DFT results

MnPtSi (P-6m2, #187) / DFT-r2SCAN / Mn 3d orbital occupancy per atom: 5.6 / centre of gravity of the occupied Mn 3d states with respect to the Fermi energy: -3.27 eV / Pt 5d orbital occupancy per atom: 9.0 / centre of gravity of the occupied Pt 5d states with respect to the Fermi energy: -4.55 eV / Si 3p orbital occupancy per atom: 3.1 / centre of gravity of the occupied Si 3p states with respect to the Fermi energy: -4.64 eV
Ti2Mn3Fe (R-3m, #166) / DFT-r2SCAN / Ti 3d orbital occupancy per atom: 2.9 / centre of gravity of the occupied Ti 3d states with respect to the Fermi energy: -1.73 eV / Mn 3d orbital occupancy per atom: 5.9 / centre of gravity of the occupied Mn 3d states with respect to the Fermi energy: -1.94 eV / Fe 3d orbital occupancy per atom: 6.9 / centre of gravity of the occupied Fe 3d states with respect to the Fermi energy: -2.15 eV
BiTh2N2 (I4/mmm) / DFT-r2SCAN / Th 5f orbital occupancy per atom: 0.6 / centre of gravity of the occupied Th 5f states with respect to the Fermi energy: -2.18 eV / N 2p orbital occupancy per atom: 3.8 / centre of gravity of the occupied N 2p states with respect to the Fermi energy: -2.87 eV
Fr2RbCuF6 (Fm-3m) / DFT-r2SCAN / Rb 4p orbital occupancy per atom: 6.0 / centre of gravity of the occupied Rb 4p states with respect to the top of the valence band: -7.71 eV / Cu 3d orbital occupancy per atom: 8.7 / centre of gravity of the occupied Cu 3d states with respect to the top of the valence band: -2.93 eV / F 2p orbital occupancy per atom: 5.7 / centre of gravity of the occupied F 2p states with respect to the top of the valence band: -1.50 eV
CaY2Cu4Ga2 (C2/m, #12) / DFT-r2SCAN / Ga 4p orbital occupancy per atom: 3.1 / centre of gravity of the occupied Ga 4p states with respect to the Fermi energy: -2.54 eV
Cu6FeTiSe8 (P-42m, #111) / DFT-r2SCAN / Cu 3d orbital occupancy per atom: 9.6 / centre of gravity of the occupied Cu 3d states with respect to the Fermi energy: -2.43 eV / Fe 3d orbital occupancy per atom: 6.5 / centre of gravity of the occupied Fe 3d states with respect to the Fermi energy: -3.49 eV / Ti 3d orbital occupancy per atom: 2.9 / centre of gravity of the occupied Ti 3d states with respect to the Fermi energy: -2.14 eV
K2CaZr(C2O4)4·8H2O (I-4, #82) / r2SCAN+rVV10 / C 2p orbital occupancy per atom: 1.9 / centre of gravity of the occupied C 2p states with respect to the top of the valence band: -6.22 eV / O 2p orbital occupancy per atom: 4.8 / centre of gravity of the occupied O 2p states with respect to the top of the valence band: -3.01 eV
KAsBrF3 (P-1) / DFT-r2SCAN / Br 4p orbital occupancy per atom: 5.6 / centre of gravity of the occupied Br 4p states with respect to the top of the valence band: -0.67 eV / F 2p orbital occupancy per atom: 5.6 / centre of gravity of the occupied F 2p states with respect to the top of the valence band: -4.71 eV
Y4As3 (R-3m, #166) / r2SCAN+rVV10 / Y 4d orbital occupancy per atom: 2.0 / As 4s orbital occupancy per atom: 1.5 / centre of gravity of the occupied As 4s states with respect to the Fermi energy: -11.02 eV / As 4p orbital occupancy per atom: 3.9 / centre of gravity of the occupied As 4p states with respect to the Fermi energy: -2.99 eV
LaPtZn2Al (Imm2, #44) / DFT-r2SCAN / Zn 3d orbital occupancy per atom: 9.9 / centre of gravity of the occupied Zn 3d states with respect to the Fermi energy: -7.40 eV / Al 3p orbital occupancy per atom: 2.6 / centre of gravity of the occupied Al 3p states with respect to the Fermi energy: -3.00 eV
Mg2RhO2(BO3) (Pbam, #55) / DFT-r2SCAN / Rh 4d orbital occupancy per atom: 7.3 / centre of gravity of the occupied Rh 4d states with respect to the top of the valence band: -2.20 eV / B 2p orbital occupancy per atom: 1.0 / centre of gravity of the occupied B 2p states with respect to the top of the valence band: -6.48 eV / O 2p orbital occupancy per atom: 5.1 / centre of gravity of the occupied O 2p states with respect to the top of the valence band: -4.50 eV
Ba2TmInSe5 (Cmc21, #36) / r2SCAN+rVV10 / Ba 5p orbital occupancy per atom: 6.0 / centre of gravity of the occupied Ba 5p states with respect to the top of the valence band: -12.17 eV / Tm 5d orbital occupancy per atom: 1.8 / In 5s orbital occupancy per atom: 1.0 / centre of gravity of the occupied In 5s states with respect to the top of the valence band: -5.97 eV / In 5p orbital occupancy per atom: 1.6
Sc8C3As2 (C2/m, #12) / DFT-r2SCAN / Sc 3d orbital occupancy per atom: 1.8 / centre of gravity of the occupied Sc 3d states with respect to the Fermi energy: -2.21 eV / C 2p orbital occupancy per atom: 3.5 / centre of gravity of the occupied C 2p states with respect to the Fermi energy: -2.70 eV / As 4s orbital occupancy per atom: 1.6 / centre of gravity of the occupied As 4s states with respect to the Fermi energy: -11.32 eV
Ba2Zn6Ga3 (P-62m, #189) / DFT-r2SCAN / Ba 5p orbital occupancy per atom: 6.0 / centre of gravity of the occupied Ba 5p states with respect to the Fermi energy: -13.41 eV / Zn 3d orbital occupancy per atom: 10 / centre of gravity of the occupied Zn 3d states with respect to the Fermi energy: -7.24 eV / Ga 4s orbital occupancy per atom: 1.6 / centre of gravity of the occupied Ga 4s states with respect to the Fermi energy: -6.05 eV
HfGeSe (P4/nmm, #129) / DFT-r2SCAN / Hf 5d orbital occupancy per atom: 3.0 / Ge 4s orbital occupancy per atom: 1.3 / centre of gravity of the occupied Ge 4s states with respect to the Fermi energy: -9.30 eV / Ge 4p orbital occupancy per atom: 2.8 / centre of gravity of the occupied Ge 4p states with respect to the Fermi energy: -4.09 eV / Se 4p orbital occupancy per atom: 4.5
C18H16N2O6 (P-1, #2) / r2SCAN+rVV10 / N 2p orbital occupancy per atom: 3.2 / centre of gravity of the occupied N 2p states with respect to the top of the valence band: -4.41 eV
Rb4CuAuAs2 (C2/m, #12) / r2SCAN+rVV10 / As 4s orbital occupancy per atom: 1.7 / centre of gravity of the occupied As 4s states with respect to the top of the valence band: -9.92 eV / As 4p orbital occupancy per atom: 4.5 / centre of gravity of the occupied As 4p states with respect to the top of the valence band: -1.53 eV
NbPd15Zn4 (P4/mmm) / DFT-r2SCAN / Nb 4d orbital occupancy per atom: 3.9 / centre of gravity of the occupied Nb 4d states with respect to the Fermi energy: -3.21 eV / Pd 4d orbital occupancy per atom: 9.4 / centre of gravity of the occupied Pd 4d states with respect to the Fermi energy: -2.73 eV / Zn 3d orbital occupancy per atom: 10 / centre of gravity of the occupied Zn 3d states with respect to the Fermi energy: -6.95 eV
Ti2MoMn3 (P4/mmm, #123) / DFT-r2SCAN / Ti 3d orbital occupancy per atom: 2.9 / centre of gravity of the occupied Ti 3d states with respect to the Fermi energy: -1.86 eV / Mo 4d orbital occupancy per atom: 5.3 / centre of gravity of the occupied Mo 4d states with respect to the Fermi energy: -3.17 eV / Mn 3d orbital occupancy per atom: 6.0 / centre of gravity of the occupied Mn 3d states with respect to the Fermi energy: -1.80 eV
MnIn2TiO6 (R3, #146) / r2SCAN+U / Ti 3d orbital occupancy per atom: 1.9 / centre of gravity of the occupied Ti 3d states with respect to the top of the valence band: -4.32 eV / O 2p orbital occupancy per atom: 5.0 / centre of gravity of the occupied O 2p states with respect to the top of the valence band: -3.58 eV
Ti2IrGa3 (P63/mmc, #194) / DFT-r2SCAN / Ga 4p orbital occupancy per atom: 2.3 / centre of gravity of the occupied Ga 4p states with respect to the Fermi energy: -3.72 eV
InGa3Al (C2/m, #12) / DFT-r2SCAN / In 5s orbital occupancy per atom: 1.3 / centre of gravity of the occupied In 5s states with respect to the Fermi energy: -4.28 eV / In 5p orbital occupancy per atom: 1.4 / centre of gravity of the occupied In 5p states with respect to the Fermi energy: -3.65 eV / Ga 4s orbital occupancy per atom: 1.1 / centre of gravity of the occupied Ga 4s states with respect to the Fermi energy: -5.90 eV
Ni2In-type MnFeGe / DFT-r2SCAN / Mn 3d orbital occupancy per atom: 5.8 / centre of gravity of the occupied Mn 3d states with respect to the Fermi energy: -2.94 eV / Fe 3d orbital occupancy per atom: 6.8 / centre of gravity of the occupied Fe 3d states with respect to the Fermi energy: -2.50 eV / Ge 4s orbital occupancy per atom: 1.5 / centre of gravity of the occupied Ge 4s states with respect to the Fermi energy: -9.97 eV
BaSrGa2Si2 (P63/mmc, #194) / DFT-r2SCAN / Si 3p orbital occupancy per atom: 3.3 / centre of gravity of the occupied Si 3p states with respect to the Fermi energy: -3.05 eV